{"formula": "Sr2Ag2NiO2Se2", "sg": "I4/mmm", "xc": "r²SCAN", "remark": "has imaginary modes", "phonon ω_min (imaginary modes negative) [cm⁻¹]": -9}